Computed values

- NiAgBi2 (space group P-3m1): WC density of states within about 0.4 eV of the Fermi level 0.427 states/eV per atom
- rhombohedral NiZnO2 (space group R3m, no. 160), spins parallel: BEEF-vdW density of states within about 0.4 eV of the Fermi level 0.492 states/eV per atom, spin polarisation near the Fermi level -88.82 %, largest spin moment on one atom 1.526 μB
- Rh3CuAl4 (space group Pmmm): optPBE-vdW density of states within about 0.4 eV of the Fermi level 0.363 states/eV per atom
- hexagonal Cu2Yb (space group P6_3/mmc, no. 194), Au_Cu (site 2 of 2), 12.5% Au: revTPSS (remark: doubtful: the average over energy may be far from the value at the Fermi level itself, and can even change the other way) density of states within about 0.4 eV of the Fermi level 0.478 states/eV per atom
- trigonal W3VS4Te4 (space group P3m1, no. 156): TPSS density of states within about 0.4 eV of the Fermi level 0.438 states/eV per atom, spin polarisation near the Fermi level -0.24 %
- hexagonal Cu2PtY3Cd3 (space group P-62m, no. 189): DFT (PBEsol) density of states within about 0.4 eV of the Fermi level 0.785 states/eV per atom
- MgCd2Ga (space group Cmcm): DFT (r2SCAN) density of states within about 0.4 eV of the Fermi level 0.298 states/eV per atom
- trigonal In2V4CN (space group P-3m1, no. 164): SOGGA density of states within about 0.4 eV of the Fermi level 0.781 states/eV per atom
- HfTiTe4 (space group P-3m1), neutral Te vacancy (site 1 of 4), 36-atom cell: r2SCAN+D3(BJ) density of states within about 0.4 eV of the Fermi level 0.464 states/eV per atom
- TaNb2WS8 (space group Imm2): GFN1-xTB (tight binding) (remark: doubtful: it relaxed to a cell whose proportions differ from the given one's by over 8%) density of states within about 0.4 eV of the Fermi level 0.724 states/eV per atom
- orthorhombic InNi4Sb (space group Cmcm, no. 63): DFT (PBEsol) density of states within about 0.4 eV of the Fermi level 0.654 states/eV per atom
- monoclinic NbYSe4 (space group C2/c, no. 15): DFT (PBEsol) density of states within about 0.4 eV of the Fermi level 0.183 states/eV per atom